Formula & Symmetry & System & Functional & Remark & Result \\
\hline
Ca2CdSe3 & Cc & (010) surface & r²SCAN+rVV10 & - & surface ionization energy 5.8 eV \\
Hf(0001) (P6$_3$/mmc) on Ni$_3$Ge(111) (Pm$\bar{3}$m) & - & - & r²SCAN+rVV10 & - & work of separation 4.58 J m⁻²; shortest distance across the interface 2.49 angstrom; contact potential V$_c$ -0.539 eV \\
Ag$_3$Co(CN)$_6$ & P$\bar{3}$1m, trigonal & (10$\bar{1}$0) slab, a half-occupied layer of Ag termination above 2 N & r2SCAN meta-GGA & - & calculated E$_{gap}$ at the surface 3.49 eV \\
InAs$_{0.25}$P$_{0.0625}$Sb$_{0.6875}$–InAs$_{0.0625}$P$_{0.1875}$Sb$_{0.75}$ heterointerface, pseudomorphic on InP$_{0.25}$Sb$_{0.75}$(001) & - & - & HSE06+SOC & a layer has next to no gap & band offset CBM(InAs$_{0.0625}$P$_{0.1875}$Sb$_{0.75}$) − CBM(InAs$_{0.25}$P$_{0.0625}$Sb$_{0.6875}$) 0.118 eV; band offset VBM(InAs$_{0.25}$P$_{0.0625}$Sb$_{0.6875}$) − VBM(InAs$_{0.0625}$P$_{0.1875}$Sb$_{0.75}$) -0.0129 eV; calculated band gap of InAs$_{0.25}$P$_{0.0625}$Sb$_{0.6875}$ 0.0198 eV; calculated band gap of InAs$_{0.0625}$P$_{0.1875}$Sb$_{0.75}$ 0.125 eV \\
Gd$_2$SnH$_2$ & I4/mmm, tetragonal & - & r2SCAN meta-GGA & - & ε$_2$^inter(0.5 eV) 26; ε$_2$^inter(0.75 eV) 22; ε$_2$^inter(1 eV) 22; ε$_2$^inter(1.25 eV) 21; ε$_2$^inter(1.5 eV) 19; ε$_2$^inter(2 eV) 16 \\
BaPt$_2$Cd$_4$ & P4$_2$/mnm, tetragonal & - & r2SCAN meta-GGA & - & C$_{abs}$/V of a small sphere in water (400–700 nm) 19 μm²/μm³; C$_{abs}$/V of a small sphere in water (700–1350 nm) 5.9 μm²/μm³ \\
C$_{14}$H$_{28}$CoN$_2$O$_{16}$P$_4$ & P$\bar{1}$, triclinic & - & HSE06 hybrid DFT & - & calculated bandgap energy 5.0 eV \\
Co$_3$Ir & Pmmn, orthorhombic & - & r2SCAN meta-GGA & - & elastic tensor component C$_{11}$ 420 GPa; elastic tensor component C$_{12}$ 135 GPa; elastic tensor component C$_{13}$ 159 GPa; elastic tensor component C$_{22}$ 360 GPa; elastic tensor component C$_{23}$ 218 GPa; elastic tensor component C$_{33}$ 386 GPa \\
Zn$_2$SnSiN$_4$ & I$\bar{4}$, tetragonal & - & r2SCAN meta-GGA & - & Fröhlich coupling constant α for electrons 0.497; electron polaron stabilization energy 40 meV; polaron effective mass m*$_p$ (electron) 0.24 m_e; hole Fröhlich parameter α$_h$ 1.24; hole polaron stabilization energy 102 meV; polaron effective mass m$_p$* (holes) 1.6 m_e \\
MgInGaF$_6$ & P312, trigonal & temperature: 300 K & r2SCAN meta-GGA & - & percentage ratio of third-order to harmonic forces under classical thermal sampling 20; four-phonon percentage of the total scattering rate of heat-carrying phonons 31; wave-like tunneling share of κ$_L$ in percent 27 \\
HfNb4Mo & Pmma & (113) surface & r2SCAN meta-GGA & - & E$_{vac}$ − E$_F$ 4.5 eV \\
Ca$_5$Cu$_2$In & I4/mcm, tetragonal & - & r2SCAN meta-GGA & - & G 16.0 GPa; elastic modulus 41.4 GPa; Poisson ratio (ν) 0.29; density 3.20 g cm⁻³; bulk modulus B 33.0 GPa; elastic anisotropy index Aᵁ 0.56 \\
AuSbTe & C2/c, monoclinic & temperature: 300 K & r²SCAN+rVV10 & - & lattice thermal conductivity along the a axis within a single 100 nm grain 1.9 W/m-K; lattice thermal conductivity along the b axis within a single 100 nm grain 0.93 W/m-K; c-axis κ$_{ph}$ within one 100 nm crystallite 1.8 W/m-K \\
8H-Ba$_2$CrTaO$_6$ & - & - & r²SCAN+U & - & rms vibrational amplitude of barium along a single axis at T = 298 K 0.075 angstrom; rms vibrational amplitude of chromium along a single axis at T = 298 K 0.056 angstrom; rms vibrational amplitude of tantalum along a single axis at T = 298 K 0.051 angstrom; rms vibrational amplitude of oxygen along a single axis at T = 298 K 0.078 angstrom \\
CuBeF$_5$ & C2/c, monoclinic & - & r2SCAN meta-GGA & - & conduction-band density-of-states effective mass 15 m_e; 300 K effective density of conduction-band states N$_C$ 1.5e+21 cm⁻³; energy separation to the next conduction band of the same spin 0.01 eV; hole effective mass m$_h$* 7.6 m_e; hole DOS mass m$_{dh}$ 8.7 m_e; hole effective density of states (Nv) at room temperature 6.4e+20 cm⁻³ \\
CuIn2PS2 & I-4m2 & electrons & HSE06+SOC & - & maximum power factor divided by relaxation time at room temperature 1.4 ×10¹⁰ W/(m K² s); maximum power factor divided by relaxation time at 600 K 3.8 ×10¹⁰ W/(m K² s); maximum power factor divided by relaxation time at 900 K 6.8 ×10¹⁰ W/(m K² s) \\